Calculated properties

A dilute Ga dopant in Hf$_5$Ge$_3$ [P6$_3$/mcm] was studied in r2SCAN (remark: it replaces Ge), where its ΔH$_{sol}$ at saturation equals 0.01 eV and its solute misfit volume equals 1.0 Å³ per solute atom.
Within r2SCAN, a dilute Nb dopant in NiBi (nickel bismuthide) [Cmcm] (remark: it replaces Bi) is found to have a ΔH$_{sol}$ at saturation of 1.45 eV and a solute misfit volume of -7.4 Å³ per solute atom.
Within r2SCAN, a dilute V dopant in PrRhIn$_5$ [P4/mmm] (remark: it replaces Rh; 4f moments left out) is found to have a ΔH$_{sol}$ at saturation of 0.67 eV, a solute misfit volume of 9.1 Å³ per solute atom and a magnetic moment of the solute atom of 2.3 μ_B.
Within r2SCAN, a dilute P solute in rock-salt VN [Fm-3m] (remark: it replaces V) is found to have a ΔH$_{sol}$ at saturation of 2.47 eV and a solute misfit volume of -1.6 Å³ per solute atom.
Within r2SCAN, a dilute Mn dopant in CuAl2-type dichromium boride (remark: it replaces Cr) is found to have a ΔH$_{sol}$ at saturation of 0.06 eV, a solute misfit volume of 0.6 Å³ per solute atom and a magnetic moment of the solute atom of 2.1 μ_B.
A dilute Cu dopant in D03 FeCo$_3$ was studied in r2SCAN (remark: it replaces Fe), where its ΔH$_{sol}$ at saturation equals 0.22 eV and its solute misfit volume equals -0.2 Å³ per solute atom.
Within r2SCAN, a dilute Si dopant in Y$_7$Rh$_3$ [P6$_3$mc] (remark: it replaces Rh) is found to have a ΔH$_{sol}$ at saturation of 0.43 eV and a solute misfit volume of 3.7 Å³ per solute atom.
Within r2SCAN, a dilute Cr dopant in B1 tantalum carbide (remark: it replaces Ta) is found to have a ΔH$_{sol}$ at saturation of 0.18 eV, a solute misfit volume of -2.6 Å³ per solute atom and a magnetic moment of the solute atom of 2.2 μ_B.